Calculated properties

DFT (PBEsol) gives Pb2SbCl (P3m1) a lowest optical phonon at the zone centre (negative if imaginary) of 49.25 cm⁻¹.
PET-OMat-S (machine-learned potential) gives fluorite-type strontium chloride ((001) plane strained biaxially by +3%) a lowest optical phonon at the zone centre (negative if imaginary) of 108.4 cm⁻¹.
PET-OMat-S (machine-learned potential) gives kotulskite (palladium monotelluride) a lowest optical phonon at the zone centre (negative if imaginary) of 68.02 cm⁻¹.
DFT (PBEsol) predicts that Ti$_{3}$W$_{3}$Al$_{2}$ (R32) has a lowest optical phonon at the zone centre (negative if imaginary) of 70.32 cm⁻¹.
DFT (PBEsol) predicts that Na$_{2}$Zn (I4/mcm) has a lowest optical phonon at the zone centre (negative if imaginary) of 57.53 cm⁻¹.
PET-MAD-S 1.6 (machine-learned potential) gives Nb4Al2CN (P-3m1) a lowest optical phonon at the zone centre (negative if imaginary) of 84.53 cm⁻¹.
DFT (PBE) predicts that RbYOTe (Pmm2) has a lowest optical phonon at the zone centre (negative if imaginary) of 50.75 cm⁻¹.
PET-OMat-S (machine-learned potential) predicts that WMoC (R3m) has a lowest optical phonon at the zone centre (negative if imaginary) of 122.0 cm⁻¹.